Computed values

compound, space group, theory, result
Ba₂MoO₆Sr, P2₁/c, "a learned potential, quasi-harmonic to first order, at constant pressure, on a structure that the potential relaxed and DFT didn't", constant-pressure heat capacity at 300 K from a machine-learning potential 208 J/(mol K)
NiSbSe, Pmn2₁, r2SCAN, convex hull distance ΔE_hull 0.0 meV per atom; E_coh 3.56 eV per atom; total DOS at the Fermi energy 0.51 per eV per atom; band-structure Sommerfeld coefficient γ_band 3.63 mJ/(mol K²); density 7.34 g cm⁻³; formation energy per atom including spin-orbit coupling -0.312 eV per atom
Ni3PtCu4, P2/m, PBEsol+DMFT, γel 28.480 mJ/(mol K²)
Ag3In with Au on 3 of 15 Ag sites and Zn on 1 of 5 In sites, -, r2SCAN, reaction volume change ΔV/V0 (elements → compound) -5.20 %; ΔfH -0.0770 eV/atom; E_hull (compound itself excluded from the hull) 0.038 eV/atom